Simulation summary

Task: estimate the r2SCAN+rVV10 result for Ca2Ag2US6 in C2/m.
Answer: centroid of the occupied S 3p PDOS (E_VBM = 0) -2.47 eV

Q: What does r2SCAN+rVV10 give for monoclinic Li4MnSn2Se7 in Cc?
A: The centroid of the occupied Se 4p PDOS (E_VBM = 0) is -1.84 eV.

Q: What does r2SCAN+rVV10 give for monoclinic chromium antimony trisulfide in P2_1/m?
A: The centroid of the occupied S 3p PDOS (E_VBM = 0) is -3.88 eV.

Task: estimate the r2SCAN+rVV10 result for orthorhombic RbAuNpS3 in Cmcm.
Answer: centroid of the occupied Np 5f PDOS (E_VBM = 0) -0.78 eV, S 3p orbital occupancy per atom 4.6 and centroid of the occupied S 3p PDOS (E_VBM = 0) -2.63 eV

Task: estimate the r2SCAN+rVV10 result for monoclinic K2Gd2Sb2Se9 in C2/m.
Answer: centroid of the occupied Sb 5s PDOS (E_VBM = 0) -8.52 eV, Sb 5p orbital occupancy per atom 2.5, Se 4p orbital occupancy per atom 4.5 and centroid of the occupied Se 4p PDOS (E_VBM = 0) -2.44 eV

Q: What does r2SCAN+U give for K2NpBr2Cl4 in I4/mmm?
A: The centroid of the occupied Br 4p PDOS (E_VBM = 0) is -1.21 eV, the Cl 3p orbital occupancy per atom is 5.4 and the centroid of the occupied Cl 3p PDOS (E_VBM = 0) is -1.71 eV.

Task: estimate the r2SCAN meta-GGA result for tetragonal Zn3Ga2Cr12Se24 in I-4m2.
Answer: centroid of the occupied Cr 3d PDOS (E_VBM = 0) -2.20 eV, Se 4p orbital occupancy per atom 4.7 and centroid of the occupied Se 4p PDOS (E_VBM = 0) -2.92 eV

Q: What does r2SCAN meta-GGA give for rhombohedral LaCu3S3 in R-3?
A: The centroid of the occupied S 3p PDOS (E_VBM = 0) is -4.01 eV.